formula  symmetry  functional  result
BaGa2Te2S2  Cccm  r2SCAN+rVV10  unsigned quadrupole coupling constant (QCC) of Ga 10.4 MHz; position of the highest-frequency peak in the gallium NQR spectrum 5.63 MHz; Vzz(Te) -34.7 ×10²¹ V/m²; asymmetry parameter of the electric field gradient at Te 0.72; Vzz(S) -9.48 ×10²¹ V/m²; asymmetry parameter of the electric field gradient at S 0.44
Mg30CrTiO32  P4/mmm  r2SCAN+U  unsigned quadrupole coupling constant (QCC) of Ti 34.6 MHz; position of the highest-frequency peak in the titanium NQR spectrum 7.41 MHz
ZrTa2AlC2  P63/mmc  r2SCAN  unsigned quadrupole coupling constant (QCC) of Ta 763 MHz; position of the highest-frequency peak in the tantalum NQR spectrum 164 MHz; Vzz(Al) -4.09 ×10²¹ V/m²; asymmetry parameter of the electric field gradient at Al 0.00; unsigned quadrupole coupling constant (QCC) of Al 14.5 MHz; position of the highest-frequency peak in the aluminum NQR spectrum 4.35 MHz
C13H14OS  P-1  r2SCAN+rVV10  unsigned quadrupole coupling constant (QCC) of S 33.7 MHz; position of the highest-frequency peak in the sulfur NQR spectrum 18.1 MHz
Na3HBrCl  P21/m  r2SCAN+rVV10  unsigned quadrupole coupling constant (QCC) of Br 10.4 MHz; position of the highest-frequency peak in the bromine NQR spectrum 6.01 MHz; Vzz(Cl) -0.58 ×10²¹ V/m²; asymmetry parameter of the electric field gradient at Cl 0.05; unsigned quadrupole coupling constant (QCC) of Cl 1.15 MHz; position of the highest-frequency peak in the chlorine NQR spectrum 0.573 MHz
Mg4NiBi  C2/c  r2SCAN  unsigned quadrupole coupling constant (QCC) of Bi 153 MHz; position of the highest-frequency peak in the bismuth NQR spectrum 23.5 MHz
barium copper aluminum silicide (Ba2CuAl4Si3)  P-4m2  r2SCAN  unsigned quadrupole coupling constant (QCC) of Cu 24.4 MHz; position of the highest-frequency peak in the copper NQR spectrum 12.2 MHz
C5H3BrOS  P21/c  r2SCAN+rVV10  unsigned quadrupole coupling constant (QCC) of S 26.4 MHz; position of the highest-frequency peak in the sulfur NQR spectrum 13.7 MHz; Vzz(Br) 77.3 ×10²¹ V/m²; asymmetry parameter of the electric field gradient at Br 0.05; unsigned quadrupole coupling constant (QCC) of Br 577 MHz; position of the highest-frequency peak in the bromine NQR spectrum 289 MHz